DFT results

1. IrAs3O9 (#2): DFT-r2SCAN cell volume V (26 atoms) 406.9 Å³
2. Fe2PtNi (#166): PET-OMat-S (machine-learned potential) unit cell volume (hexagonal axes) 153.9 Å³, number of formula units Z 3, volume per atom 12.82 Å³
3. rock-salt lead telluride (#225): DFT-PBEsol cell volume (Z = 4) 266.0 Å³
4. VSb2 (I4/mcm): DFT-PBEsol cell volume 233.9 Å³, number of atoms in the cell 12, volume per atom 19.50 Å³
5. CdP2 (Pna21): r²SCAN+rVV10 unit cell volume 277.1 Å³, number of formula units Z 4
6. NaZrSe2 (I41/amd): DFT-r2SCAN unit cell volume (Z = 4) 347.0 Å³, volume per atom 21.69 Å³
7. LaRuGa4 (#51): DFT-r2SCAN volume of the conventional unit cell 228.0 Å³, number of atoms in the cell 12
8. NbWS2Se2 (Cm): PBE+D3(BJ) conventional cell volume 227.1 Å³, number of atoms in the cell 12
9. La2MgSi2Te2 (#164): DFT-r2SCAN conventional cell volume 185.6 Å³, number of formula units Z 1, volume per atom 26.52 Å³
10. Co3Al (#225): MACE-MPA-0 (machine-learned potential) cell volume V 184.3 Å³, number of formula units Z 4
11. NiCoAl2O6 (#146): r²SCAN+U unit cell volume (hexagonal axes, 30 atoms) 264.9 Å³
12. BaCaMn2O6 (P4/mmm): PET-OMat-S (machine-learned potential) (remark: not the ground state) unit-cell volume 119.2 Å³, number of formula units Z 1
13. MnGeP2 (I-42d): HSE06+D3 (remark: D3 may have made this false) cell volume V 323.8 Å³, number of atoms in the cell 16
14. HfMoVC2 (#160): PET-OMat-S (machine-learned potential) cell volume V (hexagonal axes) 181.5 Å³, number of formula units Z 3, volume per atom 12.10 Å³
15. CuZn2AlSe4 (#121): DFT-HSE06 unit cell volume 360.6 Å³, number of formula units Z 2
16. In3AsSb2 (#44): PET-OMAD-S (machine-learned potential) volume of the unit cell 388.2 Å³, number of formula units Z 2, volume per atom 32.35 Å³
17. Ti4MoNi (#123): r²SCAN+rVV10 conventional cell volume (Z = 1) 91.10 Å³
18. Rb2VF2Cl4 (#12): CHGNet 0.3.0+D3(BJ) (machine-learned potential) unit cell volume (18 atoms) 447.9 Å³
19. In2S3 (R-3c): DFT-r2SCAN volume of the unit cell (hexagonal axes, 30 atoms) 669.5 Å³, volume per atom 22.32 Å³
20. TiRh3 (#221): PET-OMAD-S (machine-learned potential) cell volume V (4 atoms) 54.74 Å³, volume per atom 13.69 Å³
21. NiSn2 (#140): DFT-PBEsol unit cell volume 221.6 Å³, number of atoms in the cell 12, volume per atom 18.47 Å³
22. Ta2WCAs (#63): DFT-r2SCAN volume of the conventional unit cell (Z = 4) 288.2 Å³
23. Sc3Ni2Zn (#123): DFT-PBEsol volume of the unit cell 96.76 Å³, number of formula units Z 1
24. Li2SrTa2Te7 (#139): DFT-PBE unit cell volume (24 atoms) 706.8 Å³